DFT results

When As4 Cd2 Si1 Sn1 in I-4, #82 is calculated with HSE06+SOC, the undoped electrical conductivity over relaxation time at 600 K is 0.00057 ×10¹⁸ per Ω m s and the undoped electrical conductivity over relaxation time at 900 K is 0.020 ×10¹⁸ per Ω m s.
When ZrTeO5 in C2/c is calculated with DFT (r2SCAN), the αe is 1.82, the electron polaron binding energy is 141 meV, the effective mass of the electron polaron is 0.76 m0, the valence-band Fröhlich constant is 3.52, the polaronic binding energy of a hole is 281 meV and the m* (hole polaron) is 4.7 m0.
We ran r2SCAN+rVV10 on Br4 Cs1 Ga1 K2 in Cmcm, #63 and found that its conduction-band effective mass is 1.80 m0.
We ran DFT (LDA) on chalcopyrite AgFeSe2 (remark: in its own antiferromagnetic order) and found that its net spin moment is 0.00 μ_B/atom.
When O6 Sc4 Sr1 in Cmcm, #63 is calculated with DFT (r2SCAN), the elastic stiffness constant C44 is 67.2 GPa, the elastic stiffness constant C55 is 81.5 GPa and the elastic stiffness constant C66 is 114 GPa.
When In2 Mg3 Se6 in R3, #146 is calculated with r2SCAN+rVV10 and r2SCAN, the maximum squared thickness-shear coupling factor is 4.2 %, the maximum e31,f is 0.35 C m⁻² and the maximum harvesting FOM (e31,f)²/(ε_0ε_r) is 1.4 GPa.
We ran HISS on Ta2 Tl1 in I4/mmm, #139 and found that its cell volume per atom is 19.3 Å3/atom.
We ran r2SCAN+U+rVV10 on Fe(H2PO4)2·2H2O in P21/c, #14 and found that its average phonon frequency of the Fe atoms is 195 cm^-1, its average phonon frequency of the H atoms is 1643 cm^-1, its average phonon frequency of the P atoms is 633 cm^-1 and its average phonon frequency of the O atoms is 490 cm^-1.